Computed values

Ga6LaPt4 (#187) by HSE06 => volume of the unit cell (Z = 1) 190.3 Å³, volume per atom 17.30 Å³
Ba3O12SrTi4 (#38) by PBEsol => volume of the unit cell 501.0 Å³, number of formula units Z 2
defect chalcopyrite CdIn2Se4 (#82) by PET-OMAD-S (machine-learned potential) => volume of the unit cell (Z = 2) 394.9 Å³
MgO (Fm-3m) by PBE => volume of the unit cell (Z = 4) 76.97 Å³, volume per atom 9.621 Å³
Ag6InSn (#25) by r2SCAN => volume of the unit cell 153.5 Å³, number of formula units Z 1
Sc6SnP2Se3 (C2/m) by r2SCAN => volume of the unit cell 498.5 Å³, number of atoms in the cell 24, volume per atom 20.77 Å³
K2Pd3S4 (#70) by r2SCAN+rVV10 => volume of the unit cell 1634 Å³, number of formula units Z 8, volume per atom 22.70 Å³
CMg2PY (#99) by r2SCAN => volume of the unit cell (5 atoms) 91.51 Å³
Ag3CuGe2Se2Te4 (#1) by r2SCAN => volume of the unit cell (12 atoms) 338.8 Å³
SrNiH6 (R-3m) by r2SCAN => volume of the unit cell (hexagonal axes, Z = 3) 232.8 Å³, volume per atom 9.700 Å³
AlAsB3N3 (#8) by HSE06 => volume of the unit cell (Z = 2) 139.5 Å³
HgCd3Te4 (I-42m) by PBEsol => volume of the unit cell (16 atoms) 547.7 Å³